DFT results

We ran r2SCAN meta-GGA on HfAgZn (space group P6̄m2) and found that its real permittivity ε′ at 633 nm is -13 and its ε2 at 633 nm is 25.
When La₂SeSO₆Cl₂ (space group Pm) is calculated with DFT (PBEsol), the static dielectric constant κ is 9.4.
When ZrIBr (space group P21/m) is calculated with r2SCAN+rVV10 shifted to the HSE06 gap, the calculated offset of the absorption onset above the band gap is 0.14 eV, the direct absorption coefficient at 589 nm is 13 per μm and the photovoltaic efficiency limit of a 0.5 μm film from direct optical transitions is 17.6 %.
When Y₃Ag₃SnSe₈ (space group R3̄m) is calculated with r2SCAN+rVV10, the density of states at the Fermi energy is 0.048 per eV per atom.
When Y₃MgPd₈ (space group R3m) is calculated with r2SCAN meta-GGA, the density of states at the Fermi energy is 0.36 per eV per atom.
When HfSeS (space group P3m1) (at 300 K) is calculated with r2SCAN+rVV10, the frequency at 50% cumulative lattice thermal conductivity is 42 cm⁻¹ and the frequency at 90% cumulative lattice thermal conductivity is 104 cm⁻¹.
When an arsenic-on-aluminum antisite in B3 AlAs is calculated with DD-RSH-CAM, the zero-phonon line energy E_ZPL for capture of a hole by the defect with charge 0 is 1.28 eV, the Franck-Condon shift dFC for capture of a hole by a center of charge 0 is 0.20 eV, the ⟨ħω⟩ (h⁺ capture, initial q = 0) is 38 meV, the lower limit on the Huang–Rhys factor for hole capture by a center of charge 0 is 5.2, the classical hole capture barrier (q = 0) is 1.49 eV and the PL peak position for radiative hole capture by the 0 charge state is 1.08 eV.
When Zr₂MnRu (space group P4/mmm) is calculated with r2SCAN meta-GGA, the reflectance at 450 nm is 51 %, the reflectance at 550 nm is 54 %, the reflectance at 633 nm is 60 % and the reflectance at 650 nm is 60 %.